Sn2GeSi (R3m)
functional: rev-vdW-DF2
volume of the conventional unit cell (hexagonal axes): 343.7 Å³
number of formula units Z: 3
volume per atom: 28.64 Å³

Hg2TeSe (P-4m2)
functional: PBE+D3(BJ)
volume of the conventional unit cell: 129.4 Å³
number of atoms in the cell: 4

α-iron orthosilicate
functional: r²SCAN+U
volume of the conventional unit cell: 309.7 Å³
number of formula units Z: 4
volume per atom: 11.06 Å³

magnesium orthostannate (Mg2SnO4) (Pbam)
functional: r2SCAN
volume of the conventional unit cell (14 atoms): 155.3 Å³

Zn2Mg3Se5 (R-3m)
functional: r²SCANh
volume of the conventional unit cell (hexagonal axes): 592.4 Å³
number of atoms in the cell: 30
volume per atom: 19.75 Å³

Ag2Sr2PAs (Amm2)
functional: PET-OMat-S (machine-learned potential)
volume of the conventional unit cell: 296.1 Å³
number of atoms in the cell: 12
volume per atom: 24.68 Å³

NaNbF6 (Fm-3m)
functional: r2SCAN
volume of the conventional unit cell: 575.1 Å³
number of atoms in the cell: 32

IrTa2Ti (Ama2)
functional: r2SCAN
volume of the conventional unit cell (16 atoms): 263.4 Å³

Ca2In6SiGe (Amm2)
functional: PBEsol
volume of the conventional unit cell: 516.9 Å³
number of formula units Z: 2

Al6CrHf (P4/mmm)
functional: r2SCAN
remark: doubtful
volume of the conventional unit cell (Z = 1): 126.8 Å³

Rh4Sc3Sb (R-3m)
functional: r2SCAN
volume of the conventional unit cell (hexagonal axes, Z = 3): 397.2 Å³
volume per atom: 16.55 Å³

B2 PdMn
functional: PBEsol
remark: not the ground state
volume of the conventional unit cell: 28.91 Å³
number of atoms in the cell: 2

Ag4CaSb2 (R-3m)
functional: mBEEF
volume of the conventional unit cell (hexagonal axes): 473.1 Å³
number of formula units Z: 3

Al3Ga5N5As3 (Pm)
functional: PBEsol
volume of the conventional unit cell: 240.9 Å³
number of atoms in the cell: 16
volume per atom: 15.06 Å³

NaBrF4 (I4/mcm)
functional: HSE06+D3
volume of the conventional unit cell: 339.4 Å³
number of atoms in the cell: 24

YCa2SrTe4 (P2/m)
functional: HSE06
volume of the conventional unit cell: 258.4 Å³
number of atoms in the cell: 8

MoTiS2Se2 (P3m1)
functional: PBE+D3(BJ)
volume of the conventional unit cell: 113.9 Å³
number of atoms in the cell: 6

cadmium oxide (CdO) (Fm-3m)
functional: PBE+D3
volume of the conventional unit cell: 108.4 Å³
number of formula units Z: 4

Al6AgCuTi4 (C2/m)
functional: r2SCAN
volume of the conventional unit cell (Z = 2): 373.3 Å³

W2Ru2Cu3Ni (Cm)
functional: r2SCAN
volume of the conventional unit cell: 416.2 Å³
number of formula units Z: 4

MoLaMgKO6 (F-43m)
functional: PET-OMAD-S+D3(BJ) (machine-learned potential)
volume of the conventional unit cell: 482.5 Å³
number of atoms in the cell: 40

beta-cobalt
functional: EAM (force field)
volume of the conventional unit cell: 44.69 Å³
number of atoms in the cell: 4

Sb4Te (R-3m)
functional: r²SCAN+D4
volume of the conventional unit cell (hexagonal axes, 120 atoms): 3810 Å³
volume per atom: 31.75 Å³

titanium trisulfide (TiS3) (Cmcm)
functional: HSE06+D3
volume of the conventional unit cell (Z = 4): 299.3 Å³
volume per atom: 18.71 Å³